We ran DFT-LDA on the (001) surface of AgS2 in Pa-3 (15.3 Å film) and found that its work function Φ is 5.41 eV.

When InPd₅P(100) in P4/mmm (terminated by Pd₃P over Pd₂In) is calculated with r2SCAN meta-GGA, the work function Φ is 4.94 eV.

When hexagonal manganese antimonide(10-11) is calculated with r2SCAN meta-GGA, the work function Φ is 4.06 eV.

We ran r2SCAN meta-GGA on ScLaGe(001) in I4/mmm (terminated by La over Ge) and found that its work function Φ is 2.28 eV.

When Mo₃Ti₃Ge₂Si(10-10) in P-62m (6.0 Å thin film) is calculated with DFT-LDA, the work function Φ is 4.44 eV.

When a 2D slab of InSb₂Se (180°-twisted bilayer, Sb-on-Se stacking) is calculated with HSE06+D3(BJ) (remark: doubtful), the work function Φ is 5.33 eV.

When Ni₅PtCo(11-20) in R3m (6.4 Å thin film) is calculated with DFT-LDA, the work function Φ is 4.60 eV.

We ran HSE06+D3(BJ) on a 2D slab of SnAsSe₃ (parallel-stacked bilayer, Se on top of Se) and found that its work function Φ is 5.20 eV.

When the (100) surface of YMn8Fe4 in Cm (ending in Mn over Mn and 4 Fe) is calculated with r2SCAN meta-GGA, the work function Φ is 4.24 eV.

We ran r2SCAN meta-GGA on Ti₃ZrSb₄(10-11) in R3 (terminated by Ti over Sb, Sb, Ti and Zr) and found that its work function Φ is 4.33 eV.

We ran r2SCAN meta-GGA on Pd₂SrSi₂(102) in I4/mmm and found that its work function Φ is 3.15 eV.

When the (211) surface of Ca4Rh3H12 in Im-3m (ending in H over half a plane of H and Ca2RhH2) is calculated with r2SCAN meta-GGA, the work function Φ is 2.67 eV.

We ran MS-PBEl on AgIr₂Mg₃(110) in P4/mmm (4.5 Å thin film) and found that its work function Φ is 3.38 eV.

When a (001)-oriented film of Zn₄Cu₂Y₃ (~8 Å thick, indexed on the ordered crystal's axes, outermost Y replaced by Lu) is calculated with DFT (PBEsol), the work function Φ is 3.75 eV.

When FeNbGe(010) in Pnma (9.5 Å thin film) is calculated with HSE12s, the work function Φ is 4.29 eV.

When Ga₃Ti₅B(11-22) in P6₃/mcm is calculated with r2SCAN meta-GGA, the work function Φ is 3.93 eV.